First-principles data

Crystal	Symmetry	Functional	Paramagnetic Curie temperature θp [K]
LiWF6	P-1	r2SCAN+U	0.16
trigonal TlBiVI₆	#149	r2SCAN+U+rVV10	-4.0
triclinic V₂Br₅Cl	#1	r2SCAN+U+rVV10	-135
rhombohedral MgCoMn₃O₈	#166	r2SCAN+U	76
triclinic C₃₂H₂₈Co₃N₆O₁₀	#2	r2SCAN+rVV10	-27
CsGdTe2	R-3m	r2SCAN+rVV10	-8.5
monoclinic LiFe₂I₆	#15	r2SCAN+U+rVV10	510
tetragonal Y₂MnGaC	#123	DFT-r2SCAN	-817
K2CuSi4O10	P21/m	r2SCAN+U	-1.1
trigonal Ni₂IBr₃	#164	r2SCAN+U+rVV10	40
tetragonal Sr₂Cu₃O₄I₂	#139	DFT-r2SCAN	-147
triclinic AgB₂S₄O₁₆	#2	DFT-r2SCAN	-1.2
monoclinic EuPtBr₆	#15	r2SCAN+U	0.49
monoclinic KAgAlF₆	#5	DFT-r2SCAN	1.5
PdSbO4	P2/c	DFT-r2SCAN	-52
rhombohedral CaMnO₂	#166	r2SCAN+U	-62